Calculated properties

Within r2SCAN meta-GGA, Ni2AuAl (No. 123) is found to have a bulk resistivity times mean free path along the axis where the product is largest of 30.4 ×10⁻¹⁶ Ω m². SrAu3Ge (No. 107) was studied in r2SCAN meta-GGA, where its bulk resistivity times mean free path along the axis where the product is largest equals 17.3 ×10⁻¹⁶ Ω m².